* lanthanum stannate pyrochlore: time-dependent r²SCAN energy of the dominant peak in the electron energy-loss spectrum from time-dependent DFT 30.4 eV